r²SCAN+U predicts that CaCu(SeO3)2 in C2/c has a mean atomic spin moment of copper including its induced spin density of 1 μB.

DFT-r2SCAN predicts that Heusler Co2MnSi in Fm-3m has a dν/dP of the highest-wavenumber mode of 2.9 cm-1/GPa, a Grüneisen constant of the highest-frequency vibration of 2.08, a smallest Gruneisen parameter of phonon modes at 50 cm-1 and above of 1.79 and a B of 237 GPa.